Computed values

1. ZnSnAsP in I212121, (011) surface, ending in half a plane of As over Zn: r²SCAN onset of empty surface states below the bulk CB edge 0.12 eV, half the trace of the surface stress tensor (tensile positive) 1.5 N/m
2. GaAlP2 in I-42d, no. 122, (110) surface plane, GaAlP2-terminated, with GaAlP2 beneath: r²SCAN onset of empty surface states below the bulk CB edge 0.44 eV, half the trace of the surface stress tensor (tensile positive) 0.6 N/m